Formula  Space group  Method  Result
In2AlAsTe3  Pm  HSE06  cell volume (Z = 1) 226.9 Å³
orthorhombic WAl  Cmcm, No. 63  LDA  cell volume 118.4 Å³; number of formula units Z 4
cubic Ca2ScBiO6  Fm-3m, No. 225  HSE06  cell volume 541.4 Å³; number of atoms in the cell 40
orthorhombic Tl2UO4  Pbam, No. 55  r2SCAN  cell volume (Z = 2) 261.1 Å³